First-principles data

MS2 predicts that Al$_2$NiCo in Imm2, no. 44 (remark: another spin order may be lower) has a net moment per formula unit of 1.09 μB.
LDA (VWN) gives CrRh2Pb in I4/mmm a net moment per formula unit of 0.00 μB.
DFT-r2SCAN predicts that ZrCu2Cd in Fm-3m has a net moment per formula unit of 0.00 μB.
DFT-r2SCAN predicts that Co4MnY in P63mc has a net moment per formula unit of 10.33 μB.
DFT-r2SCAN gives PbCaO$_2$ in C2/c, no. 15 a net moment per formula unit of 0.00 μB.
DFT-r2SCAN gives antiperovskite Mn3NiN in Pm-3m a net moment per formula unit of 0.00 μB.
DFT-r2SCAN predicts that VBN$_2$ in R3m, no. 160 has a net moment per formula unit of 0.00 μB.
r2SCAN+rVV10 predicts that Y$_3$GeTe$_2$ in Immm, no. 71 has a net moment per formula unit of 0.00 μB.